Q: What does HSE06 + spin-orbit coupling give for Cu3AsO4 in I-42m?
A: The hole effective mass along the heaviest direction is 6.5 m_e, the valence-band density-of-states effective mass is 6.1 m_e and the effective DOS Nv (T = 300 K) is 3.8e+20 cm⁻³.